titanium (Ti) (Im3̄m)
functional: DFT (r2SCAN)
cell volume (2 atoms): 34.43 Å³
volume per atom: 17.21 Å³

DyVO4 (I41/amd)
functional: BEEF-vdW
cell volume V: 330.5 Å³
number of formula units Z: 4
volume per atom: 13.77 Å³

MgCdHg₂Te₄ (Pmm2)
functional: hybrid DFT (HSE06)
cell volume: 279.5 Å³
number of atoms in the cell: 8

C6H3I2NTe3 (P-1)
functional: rVV10
unit-cell volume: 588.6 Å³
number of atoms in the cell: 30
volume per atom: 19.62 Å³